Simulation summary

We ran HSEsol on Er2In2La2O (I4/mmm, #139) and found that its volume of the unit cell (Z = 2) is 367.8 Å³.